r²SCAN+rVV10 predicts that orthorhombic Y3Ge4 (001) on an orthorhombic AlInN2 (010) [wurtzite (10-10)] substrate (remark: this method failed a lab check: work of separation) has a work of separation W_sep of 2.31 J m-2.